Computed values

DFT (r2SCAN) predicts that Pt5Pd2Co (#69) has a Fermi-level density of states g(E_F) in the presence of SOC of 1.04 per eV per atom.

DFT (r2SCAN) gives AuCo3Sc4 (#123) a Fermi-level density of states g(E_F) in the presence of SOC of 0.38 per eV per atom.

DFT (r2SCAN) predicts that Rh2SbTe (#187) has a Fermi-level density of states g(E_F) in the presence of SOC of 0.51 per eV per atom.

DFT (r2SCAN) gives OsHo2Ge2 (#12) a Fermi-level density of states g(E_F) in the presence of SOC of 0.44 per eV per atom.

DFT (r2SCAN) predicts that In3AuPt2La3 (#189) has a Fermi-level density of states g(E_F) in the presence of SOC of 0.53 per eV per atom.

DFT (r2SCAN) predicts that Pt2RhRu (#119) has a Fermi-level density of states g(E_F) in the presence of SOC of 1.07 per eV per atom and a cohesive energy with SOC of 5.42 eV per atom.

DFT (r2SCAN) gives Pu2Ir3Al (R-3m) a Fermi-level density of states g(E_F) in the presence of SOC of 0.89 per eV per atom.

DFT (r2SCAN) gives Sn2Ga3FeY3 (#189) a Fermi-level density of states g(E_F) in the presence of SOC of 0.29 per eV per atom.

r²SCAN+rVV10 gives HfMn2Tl3Se6 (#12) a Fermi-level density of states g(E_F) in the presence of SOC of 0.31 per eV per atom.

DFT (r2SCAN) gives Ni15Zn4Sb (P4/mmm) a Fermi-level density of states g(E_F) in the presence of SOC of 0.59 per eV per atom.

DFT (r2SCAN) predicts that Al2AuPdTi2 (#187) has a Fermi-level density of states g(E_F) in the presence of SOC of 0.44 per eV per atom.

DFT (r2SCAN) gives FeMn2Hf3 (#123) a Fermi-level density of states g(E_F) in the presence of SOC of 0.76 per eV per atom and a cohesive energy with SOC of 4.91 eV per atom.

DFT (r2SCAN) gives IrCo2Ti3 (#164) a Fermi-level density of states g(E_F) in the presence of SOC of 0.59 per eV per atom and a cohesive energy with SOC of 5.56 eV per atom.

DFT (r2SCAN) gives CoIrCuSi (F-43m) a Fermi-level density of states g(E_F) in the presence of SOC of 0.28 per eV per atom and a cohesive energy with SOC of 5.16 eV per atom.

DFT (r2SCAN) predicts that Pa2H5 (#72) has a Fermi-level density of states g(E_F) in the presence of SOC of 0.51 per eV per atom.

DFT (r2SCAN) predicts that La2AgAuGe2 (P-6m2) has a Fermi-level density of states g(E_F) in the presence of SOC of 0.18 per eV per atom.

DFT (r2SCAN) predicts that Ga3Hf4Sc2N3 (#15) has a Fermi-level density of states g(E_F) in the presence of SOC of 0.25 per eV per atom.

DFT (r2SCAN) gives PuPaP2 (#166) a Fermi-level density of states g(E_F) in the presence of SOC of 0.84 per eV per atom.

DFT (r2SCAN) gives ZnMo5Ta6 (#71) a Fermi-level density of states g(E_F) in the presence of SOC of 0.63 per eV per atom.

DFT (r2SCAN) gives BiSnIn6 (#123) a Fermi-level density of states g(E_F) in the presence of SOC of 0.47 per eV per atom.

r²SCAN+rVV10 gives plutonium monoantimonide (#225) a Fermi-level density of states g(E_F) in the presence of SOC of 2.41 per eV per atom.

DFT (r2SCAN) gives InCoHf2 (#12) a Fermi-level density of states g(E_F) in the presence of SOC of 0.76 per eV per atom.

DFT (r2SCAN) gives PtSc2Ge (#11) a Fermi-level density of states g(E_F) in the presence of SOC of 0.13 per eV per atom.

DFT (r2SCAN) predicts that ordered Sr0.5Ca0.5Au2 (#71) has a Fermi-level density of states g(E_F) in the presence of SOC of 0.31 per eV per atom.